Simulation summary

r2SCAN gives HfZr3C2Te2 (P3m1) a maximum ρλ over the transport axes of 40.2 ×10⁻¹⁶ Ω m².